Crystal  Space group  Theory  Result
Ag1 Ca1 Cl3  C2/m, monoclinic  r2SCAN+rVV10  first-neighbor distance r(Ag–Cl) 2.52 Å; first-neighbor distance r(Ca–Cl) 2.71 Å
O1 P1 Tb1 Zn1  R-3m, rhombohedral  DFT (r2SCAN)  first-neighbor distance r(Tb–O) 2.26 Å; first-neighbor distance r(Zn–P) 2.36 Å